| Formula | Space group | Method | Result |
|---|---|---|---|
| HgZnTe2 | Pmc21 | PET-OMat-S (machine-learned potential) | conventional cell volume 264.1 Å³; number of formula units Z 2; volume per atom 33.01 Å³ |
| CrFeCo2 | I-4m2 | MEAM (force field) | conventional cell volume (Z = 2) 91.23 Å³; volume per atom 11.40 Å³ |
| Pb2TeSe | P4/mmm | DFT-r2SCAN | conventional cell volume 129.4 Å³; number of atoms in the cell 4; volume per atom 32.36 Å³ |
| Au3Cu3Hf3TiZr2 | Cmm2 | DFT-r2SCAN | conventional cell volume 427.8 Å³; number of formula units Z 2 |
| AlHg2Sr2Zn | P-6m2 | AM05 | conventional cell volume (6 atoms) 153.9 Å³ |
| Ba2NbS6Ti | P-3m1 | MACE-MPA-0 (machine-learned potential) | conventional cell volume (Z = 1) 237.3 Å³ |
| O2Ti | P6222 | PET-OMat-S (machine-learned potential) | conventional cell volume (Z = 3) 182.2 Å³ |
| MgNi14Sr3 | R3m | DFT-PBE | conventional cell volume (hexagonal axes, 54 atoms) 789.5 Å³ |